Calculated properties

| Formula | Symmetry | System | Theory | Remark | Result |
|---|---|---|---|---|---|
| beta-Ga2O3 | C2/m | Be on Ga's site next to interstitial Li | PBE0 | - | binding energy (positive if they attract) (Be_Ga(0) + Li_i(+1) → Be_Ga–Li_i(+1)) 0.48 eV; binding energy (positive if they attract) (Be_Ga(-1) + Li_i(+1) → Be_Ga–Li_i(0)) 1.15 eV |
| HfTiNi$_8$ | No. 83 | - | r²SCAN | - | density of states within about 0.4 eV of the Fermi level 1.151 states/eV per atom; shear modulus (Hill average) 64.08 GPa; Young's modulus (Hill average) 173.9 GPa; energy of mixing from TiNi4 and HfNi4 in the I4/m structure 4.748 meV/atom; Poisson's ratio (Hill average) 0.357; longitudinal speed of sound in a polycrystal 5.422 km/s |
| SrOsRhP2 | I-4m2 | - | r²SCAN | - | formation energy -0.96 eV per atom |
| TeS | No. 19 | - | r2SCAN+rVV10 | - | isochoric specific heat at 298 K 0.293 J/(g K) |
| aluminum arsenate (01-12) (P3$_1$21) on a scandium tantalate (010) (P2/c) substrate | - | - | r2SCAN+rVV10 | - | shortest distance across 1.89 Å |
| LaCoP | I41md | - | HSE | doubtful: a missing or small moment may come from starting with too little spin, or none; without LO-TO splitting | highest zone-center phonon 307 cm⁻¹ |
| CuMgScSe$_3$ | No. 11 | - | r²SCAN | - | elastic constant (C11) 100 GPa; elastic constant (C12) 30.3 GPa; elastic constant (C13) 39.7 GPa; elastic constant (C22) 144 GPa; elastic constant (C23) 33.9 GPa; elastic constant (C33) 106 GPa |
| Hf$_2$Zr$_3$P$_2$Te$_4$ | No. 166 | - | r2SCAN+rVV10 | - | unscreened plasma energy of free electrons 2.07 eV; least unscreened plasma energy over polarisations 0.88 eV; lowest plasmon 18.37 eV; sunlight absorbed by an opaque piece 49 %; daylight through a 10 nm film 29 %; width of hyperbolic range 0.00 eV |